{"compound": "Ti6FeSb (001) surface", "space_group": "P42/mnm", "method": "RPBE", "adsorption energy of atomic hydrogen at the GGA-RPBE level [eV]": -0.96}
{"compound": "ThUPt4 (001) surface", "space_group": "P4/nmm", "method": "RPBE", "adsorption energy of atomic hydrogen at the GGA-RPBE level [eV]": -0.54, "E_ads of CO (RPBE) [eV]": -0.61, "ΔE_H* − ΔE_CO* from RPBE [eV]": 0.07}